{"formula": "ordered Si0.625Ge0.375", "sg": "P1", "xc": "DFT-HSE06", "conventional cell volume [Å³]": 153.1, "number of atoms in the cell": 8, "volume per atom [Å³]": 19.13}
{"formula": "PtNi3O6", "sg": "R3", "xc": "DFT-PBEsol", "conventional cell volume (hexagonal axes, 30 atoms) [Å³]": 285.8}
{"formula": "Cr2Mo3O12", "sg": "R-3c", "xc": "r2SCAN+U", "conventional cell volume (hexagonal axes) [Å³]": 1735, "number of atoms in the cell": 102}
{"formula": "K2PtIBr3", "sg": "Amm2", "xc": "DFT-PBEsol", "conventional cell volume [Å³]": 487.9, "number of atoms in the cell": 14, "volume per atom [Å³]": 34.85}
{"formula": "CdMg3S3Se", "sg": "P3m1", "xc": "PET-MAD-S 1.6+D3(BJ) (machine-learned potential)", "conventional cell volume (8 atoms) [Å³]": 190.5}
{"formula": "TmI3", "sg": "Cmcm", "xc": "r2SCAN+rVV10", "conventional cell volume [Å³]": 605.3, "number of atoms in the cell": 16}
{"formula": "Sc4BSeS2", "sg": "I-4m2", "xc": "DFT-r2SCAN", "conventional cell volume (Z = 2) [Å³]": 285.9}
{"formula": "Hf2CuSi3", "sg": "P63/mmc", "xc": "DFT-r2SCAN", "conventional cell volume (Z = 2) [Å³]": 175.4}
{"formula": "BaZn2Al", "sg": "R-3m", "xc": "PET-MAD-S 1.6 (machine-learned potential)", "conventional cell volume (hexagonal axes, Z = 3) [Å³]": 302.5}
{"formula": "NaBeAs", "sg": "P4/nmm", "xc": "PBEsol+D3(BJ)", "conventional cell volume [Å³]": 97.33, "number of atoms in the cell": 6, "volume per atom [Å³]": 16.22}
{"formula": "GaAlB2Sb4", "sg": "Pmm2", "xc": "AM05", "conventional cell volume (8 atoms) [Å³]": 185.2}
{"formula": "ZnCuAl4O8", "sg": "F-43m", "xc": "SevenNet-0 (machine-learned potential)", "conventional cell volume (Z = 4) [Å³]": 546.9, "volume per atom [Å³]": 9.766}
{"formula": "ZnNi4O5", "sg": "R-3m", "xc": "r2SCAN+U", "conventional cell volume (hexagonal axes, 30 atoms) [Å³]": 277.8}
{"formula": "L21 Co2FeAl", "xc": "DFT-PBEsol", "conventional cell volume (Z = 4) [Å³]": 178.1, "volume per atom [Å³]": 11.13}
{"formula": "Ge", "sg": "P6/mmm", "xc": "GFN1-xTB (tight binding)", "conventional cell volume [Å³]": 18.99, "number of atoms in the cell": 1, "volume per atom [Å³]": 18.99}
{"formula": "TlLuSe2", "sg": "R-3m", "xc": "HSE06+D3", "conventional cell volume (hexagonal axes) [Å³]": 320.0, "number of formula units Z": 3, "volume per atom [Å³]": 26.67}
{"formula": "ordered InCl0.5Br0.5", "sg": "Amm2", "xc": "DFT-PBE", "conventional cell volume (8 atoms) [Å³]": 258.4, "volume per atom [Å³]": 32.30}
{"formula": "Sr2CaMoO6", "sg": "Fm-3m", "xc": "CHGNet 0.3.0 (machine-learned potential)", "conventional cell volume (40 atoms) [Å³]": 583.1}
{"formula": "Na2LiCuS2", "sg": "P4/nmm", "xc": "DFT-r2SCAN", "conventional cell volume (12 atoms) [Å³]": 203.3}
{"formula": "CuPt-ordered GaP0.5As0.5", "sg": "R3m", "xc": "GFN1-xTB (tight binding)", "conventional cell volume (hexagonal axes, 12 atoms) [Å³]": 278.0}
{"formula": "trigonal antimony(III) iodide", "xc": "DFT-HSE06", "conventional cell volume (hexagonal axes, Z = 6) [Å³]": 1218}
{"formula": "ZrCo2", "sg": "Fd-3m", "xc": "DFT-r2SCAN", "conventional cell volume [Å³]": 321.6, "number of formula units Z": 8}
{"formula": "Zr2Co2Pb", "sg": "P4/mbm", "xc": "DFT-r2SCAN", "conventional cell volume (10 atoms) [Å³]": 179.2}
{"formula": "AgCd2InSe4", "sg": "I-42m", "xc": "DFT-PBEsol", "conventional cell volume [Å³]": 444.8, "number of formula units Z": 2}
{"formula": "LiH4AsCO3", "sg": "P21/c", "xc": "MACE-MPA-0+D3(BJ) (machine-learned potential)", "conventional cell volume (40 atoms) [Å³]": 436.8}
{"formula": "AgAlTeSe", "sg": "Cc", "xc": "r2SCAN+rVV10", "conventional cell volume (Z = 4) [Å³]": 434.2}
{"formula": "BPO4", "sg": "Cc", "xc": "DFT-HSE06", "conventional cell volume [Å³]": 259.4, "number of atoms in the cell": 24}
{"formula": "EuNi2Ga", "sg": "P63/mmc", "xc": "DFT-HSE06", "conventional cell volume [Å³]": 151.0, "number of atoms in the cell": 8}
{"formula": "HfIr2In", "sg": "P4/mmm", "xc": "vdW-DF2", "conventional cell volume [Å³]": 74.04, "number of atoms in the cell": 4, "volume per atom [Å³]": 18.51}
{"formula": "InAl2N3", "sg": "Cmc21", "xc": "DFT-r2SCAN", "conventional cell volume (24 atoms) [Å³]": 285.7, "volume per atom [Å³]": 11.91}
{"formula": "Li4NiZnSi2", "sg": "P-4m2", "xc": "DFT-PBE", "conventional cell volume [Å³]": 100.7, "number of atoms in the cell": 8}
{"formula": "NaInCl4 (sodium tetrachloroindate)", "sg": "I-4", "xc": "DFT-r2SCAN", "remark": "doubtful", "conventional cell volume [Å³]": 401.8, "number of formula units Z": 2, "volume per atom [Å³]": 33.48}